Formula; Symmetry; Functional; Result
AgLi₃Ni₄Sc₈; I4/mmm, #139; PET-OMat-S (machine-learned potential); "cell volume 590.9 Å³; number of formula units Z 2"
AlHfPt; P-62m, #189; r²SCAN; "cell volume 156.6 Å³; number of atoms in the cell 9; volume per atom 17.40 Å³"
As₂Ga₃In₂Sb₃; R3m, #160; GGA-PBEsol; "cell volume (hexagonal axes) 854.4 Å³; number of formula units Z 3"
GeMnPt; P6₃/mmc, #194; SevenNet-l3i5 (machine-learned potential); cell volume (6 atoms) 91.68 Å³